According to rVV10, In3 N2 (space group R-3m, No. 166) has a unit cell volume (hexagonal axes) of 244.5 Å³ and a number of formula units Z of 3. According to r2SCAN, Al7 As8 Sb1 (space group Pmm2, No. 25) has a unit cell volume of 385.1 Å³ and a number of formula units Z of 1. At the PBEsol level, Au5 Cl4 F1 (space group I4/mmm, No. 139) shows a unit cell volume of 548.0 Å³ and a number of formula units Z of 2. According to mBEEF, ScCdAu4 (space group F-43m) has a unit cell volume (24 atoms) of 448.1 Å³. According to PBEsol, Ag1 Co2 Hf8 Mg1 (space group I4/mmm, No. 139) has a unit cell volume of 452.1 Å³ and a number of formula units Z of 2. At the r2SCAN level, Au2 Pd2 Zn1 (space group Fmmm, No. 69) shows a unit cell volume (Z = 4) of 310.9 Å³. According to PBE, C1 Ti3 (space group P-3m1, No. 164) has a unit cell volume (4 atoms) of 57.60 Å³. At the r2SCAN level, Pb4 S5 Sn1 (space group R-3m, No. 166) shows a unit cell volume (hexagonal axes, 30 atoms) of 787.3 Å³. At the r2SCAN level, SrPm4S5 (space group R-3m) shows a unit cell volume (hexagonal axes, Z = 3) of 718.2 Å³. At the r2SCAN level, Ca1 Ge2 Sc1 (space group P2_1/m, No. 11) shows a unit cell volume of 172.3 Å³ and a number of formula units Z of 2. According to r2SCAN, Ag1 Hg2 In1 S2 Se2 (space group Cm, No. 8) has a unit cell volume of 431.5 Å³ and a number of atoms in the cell of 16. According to PBE, β-SiC has a unit cell volume (Z = 4) of 84.40 Å³. According to LDA, Ag1 Ba1 Bi1 Sr1 (space group F-43m, No. 216) has a unit cell volume (16 atoms) of 511.0 Å³ and a volume per atom of 31.93 Å³. According to r2SCAN+rVV10, Pd8Mn (space group I4/mmm) has a unit cell volume of 264.6 Å³, a number of formula units Z of 2 and a volume per atom of 14.70 Å³. At the r2SCAN+rVV10 level, Ag1 Bi2 (space group R-3m, No. 166) shows a unit cell volume (hexagonal axes, Z = 3) of 239.4 Å³. At the r2SCAN level, Al2 As3 In3 Sb2 (space group Imm2, No. 44) shows a unit cell volume (20 atoms) of 572.1 Å³. According to r2SCAN, Hf1 Re2 Ti1 (space group Fm-3m, No. 225) has a unit cell volume of 258.6 Å³, a number of formula units Z of 4 and a volume per atom of 16.16 Å³. At the SevenNet-l3i5 (machine-learned potential) level, Ca2 Ir4 Si3 Zn1 (space group P-4m2, No. 115) shows a unit cell volume of 173.3 Å³ and a number of atoms in the cell of 10. According to Buckingham (force field), brookite TiO2 (space group Pbca, No. 61) has a unit cell volume (Z = 8) of 253.6 Å³ and a volume per atom of 10.57 Å³. At the revPBE level, Ga1 N4 Sc3 (space group P-43m, No. 215) shows a unit cell volume of 113.8 Å³ and a number of formula units Z of 1. At the r2SCAN+D3(BJ) level, S2 Sr1 (space group Immm, No. 71) shows a unit cell volume (Z = 2) of 157.7 Å³. According to PBE, MnP-type PtGe has a unit cell volume of 135.2 Å³, a number of formula units Z of 4 and a volume per atom of 16.90 Å³. At the PET-OMat-S (machine-learned potential) level, Mo1 Si2 Ti1 (space group P2_1/m, No. 11) (remark: doubtful: it relaxed to a cell whose proportions differ from the given one's by over 8%) shows a unit cell volume (Z = 2) of 115.9 Å³. At the PBE level, CuAu-type CuInSe2 shows a unit cell volume (Z = 1) of 101.7 Å³.